Computed values

r2SCAN+rVV10 run on RbMg₄Bi₂Sb in No. 123 finished: average QTAIM atomic volume of Rb = 31.8 Å3, average QTAIM atomic volume of Mg = 8.2 Å3, average QTAIM atomic volume of Bi = 64.6 Å3, average QTAIM atomic volume of Sb = 58.0 Å3
r2SCAN meta-GGA run on CrNiRh₂ in No. 47 finished: average QTAIM atomic volume of Cr = 9.8 Å3, average QTAIM atomic volume of Ni = 10.8 Å3, average QTAIM atomic volume of Rh = 15.3 Å3
r2SCAN+rVV10 run on C₁₁H₇ClO₃ in No. 2 finished: average QTAIM atomic volume of C = 9.0 Å3, average QTAIM atomic volume of H = 5.9 Å3, average QTAIM atomic volume of O = 16.9 Å3, average QTAIM atomic volume of Cl = 27.8 Å3
r2SCAN meta-GGA run on V₅TcSi₂ in No. 115 finished: average QTAIM atomic volume of V = 10.6 Å3, average QTAIM atomic volume of Tc = 17.2 Å3, average QTAIM atomic volume of Si = 16.1 Å3
r2SCAN meta-GGA run on LaPd₆Sn in No. 123 finished: average QTAIM atomic volume of La = 18.0 Å3, average QTAIM atomic volume of Pd = 17.5 Å3, average QTAIM atomic volume of Sn = 15.8 Å3
r2SCAN meta-GGA run on Y3Mg3CuAuZn in P-6 finished: average QTAIM atomic volume of Y = 18.0 Å3, average QTAIM atomic volume of Mg = 9.0 Å3, average QTAIM atomic volume of Cu = 40.9 Å3, average QTAIM atomic volume of Au = 40.8 Å3, average QTAIM atomic volume of Zn = 37.2 Å3
r2SCAN+U+rVV10 run on Na4FeCl6F in F-43m finished: average QTAIM atomic volume of Na = 9.9 Å3, average QTAIM atomic volume of Fe = 9.3 Å3, average QTAIM atomic volume of Cl = 35.8 Å3, average QTAIM atomic volume of F = 20.7 Å3
r2SCAN meta-GGA run on DyCuAl in No. 189 finished: average QTAIM atomic volume of Dy = 17.3 Å3, average QTAIM atomic volume of Cu = 22.8 Å3, average QTAIM atomic volume of Al = 16.3 Å3
r2SCAN meta-GGA run on HfTiFe₂Co₂Al₂ in No. 115 finished: average QTAIM atomic volume of Hf = 12.2 Å3, average QTAIM atomic volume of Ti = 9.1 Å3, average QTAIM atomic volume of Fe = 16.4 Å3, average QTAIM atomic volume of Co = 17.0 Å3, average QTAIM atomic volume of Al = 6.5 Å3
r2SCAN meta-GGA run on CeNiGa in No. 189 finished: average QTAIM atomic volume of Ce = 19.8 Å3, average QTAIM atomic volume of Ni = 16.5 Å3, average QTAIM atomic volume of Ga = 17.5 Å3
r2SCAN meta-GGA run on Nd₃Au₆Sn₅ in No. 59 finished: average QTAIM atomic volume of Nd = 21.0 Å3, average QTAIM atomic volume of Au = 24.6 Å3, average QTAIM atomic volume of Sn = 22.4 Å3
r2SCAN meta-GGA run on FeCoAl₂ in No. 51 finished: average QTAIM atomic volume of Fe = 17.7 Å3, average QTAIM atomic volume of Co = 18.1 Å3, average QTAIM atomic volume of Al = 5.7 Å3
r2SCAN meta-GGA run on Pd₆GeSb in No. 123 finished: average QTAIM atomic volume of Pd = 15.6 Å3, average QTAIM atomic volume of Ge = 13.8 Å3, average QTAIM atomic volume of Sb = 17.1 Å3
r2SCAN meta-GGA run on jadeite (NaAlSi2O6) in C2/c finished: average QTAIM atomic volume of Na = 7.6 Å3, average QTAIM atomic volume of Al = 3.3 Å3, average QTAIM atomic volume of Si = 2.7 Å3, average QTAIM atomic volume of O = 14.1 Å3
r2SCAN meta-GGA run on ScGe in No. 63 finished: average QTAIM atomic volume of Sc = 12.3 Å3, average QTAIM atomic volume of Ge = 26.1 Å3
r2SCAN meta-GGA run on MgCu₈Ga₃ in No. 156 finished: average QTAIM atomic volume of Mg = 5.6 Å3, average QTAIM atomic volume of Cu = 13.2 Å3, average QTAIM atomic volume of Ga = 15.7 Å3
r2SCAN meta-GGA run on MgAl7 in Fm-3m finished: average QTAIM atomic volume of Mg = 5.7 Å3, average QTAIM atomic volume of Al = 18.1 Å3
r2SCAN meta-GGA run on Mn₃Rh₅B₂ in No. 127 finished: average QTAIM atomic volume of Mn = 10.8 Å3, average QTAIM atomic volume of Rh = 16.1 Å3, average QTAIM atomic volume of B = 6.7 Å3
r2SCAN meta-GGA run on Ca2Zn5Ge3 in Ibam finished: average QTAIM atomic volume of Ca = 14.2 Å3, average QTAIM atomic volume of Zn = 17.0 Å3, average QTAIM atomic volume of Ge = 24.3 Å3
r2SCAN meta-GGA run on Ti4GeSb7 in Pm finished: average QTAIM atomic volume of Ti = 11.6 Å3, average QTAIM atomic volume of Ge = 20.3 Å3, average QTAIM atomic volume of Sb = 26.8 Å3
r2SCAN+rVV10 run on Cs₂KNp₃S₈ in No. 160 finished: average QTAIM atomic volume of Cs = 39.4 Å3, average QTAIM atomic volume of K = 23.6 Å3, average QTAIM atomic volume of Np = 19.3 Å3, average QTAIM atomic volume of S = 34.7 Å3
r2SCAN+rVV10 run on SrZrBi2 in R-3m finished: average QTAIM atomic volume of Sr = 20.7 Å3, average QTAIM atomic volume of Zr = 17.5 Å3, average QTAIM atomic volume of Bi = 44.3 Å3
r2SCAN+rVV10 run on Fr3Al2As3 in P21/m finished: average QTAIM atomic volume of Fr = 40.5 Å3, average QTAIM atomic volume of Al = 8.0 Å3, average QTAIM atomic volume of As = 41.6 Å3
r2SCAN+U+rVV10 run on KHgCo₂Cl₈ in No. 2 finished: average QTAIM atomic volume of K = 23.2 Å3, average QTAIM atomic volume of Hg = 19.4 Å3, average QTAIM atomic volume of Co = 12.1 Å3, average QTAIM atomic volume of Cl = 29.4 Å3